Simulation summary

r²SCAN predicts that La3Ga5SnO14 (P321, #150) has a Raman shift of the strongest line of 567 cm-1, an area percentage of the strongest Raman peak of 11, a scattering efficiency of the strongest Raman line of 37 ×10⁻⁹ per cm per sr, a sum of the scattering efficiencies of all Raman lines of 340 ×10⁻⁹ per cm per sr and a mean optical dielectric constant of 3.80. r²SCAN predicts that C15 ZrFe2 has a Raman shift of the strongest line of 205 cm-1. r²SCAN gives CoSbS (P213, #198) a Raman shift of the strongest line of 230 cm-1, an area percentage of the strongest Raman peak of 37, a scattering efficiency of the strongest Raman line of 28000 ×10⁻⁹ per cm per sr, a sum of the scattering efficiencies of all Raman lines of 76000 ×10⁻⁹ per cm per sr and a mean optical dielectric constant of 20.70. r²SCAN predicts that Ca2InAlO5 (Cmc21, #36) has a Raman shift of the strongest line of 478 cm-1, an area percentage of the strongest Raman peak of 18, a scattering efficiency of the strongest Raman line of 29 ×10⁻⁹ per cm per sr, a sum of the scattering efficiencies of all Raman lines of 160 ×10⁻⁹ per cm per sr and a mean optical dielectric constant of 3.61. r²SCAN gives ZnMo2O7 (P21, #4) a Raman shift of the strongest line of 977 cm-1, an area percentage of the strongest Raman peak of 19, a scattering efficiency of the strongest Raman line of 240 ×10⁻⁹ per cm per sr, a sum of the scattering efficiencies of all Raman lines of 1300 ×10⁻⁹ per cm per sr and a mean optical dielectric constant of 3.13. r²SCAN+rVV10 and r²SCAN predicts that PtP2S6 (C2, #5) has a Raman shift of the strongest line of 313 cm-1, an area percentage of the strongest Raman peak of 27, a scattering efficiency of the strongest Raman line of 9000 ×10⁻⁹ per cm per sr, a sum of the scattering efficiencies of all Raman lines of 33000 ×10⁻⁹ per cm per sr and a mean optical dielectric constant of 8.42. r²SCAN gives ordered Mg0.5Hg0.5S (I-42d, #122) a Raman shift of the strongest line of 59 cm-1, an area percentage of the strongest Raman peak of 59, a scattering efficiency of the strongest Raman line of 1300 ×10⁻⁹ per cm per sr, a sum of the scattering efficiencies of all Raman lines of 2200 ×10⁻⁹ per cm per sr and a mean optical dielectric constant of 5.51. r²SCAN predicts that Ca6ZrO8 (Fm-3m, #225) has a Raman shift of the strongest line of 336 cm-1, an area percentage of the strongest Raman peak of 41, a scattering efficiency of the strongest Raman line of 20 ×10⁻⁹ per cm per sr, a sum of the scattering efficiencies of all Raman lines of 49 ×10⁻⁹ per cm per sr and a mean optical dielectric constant of 3.42.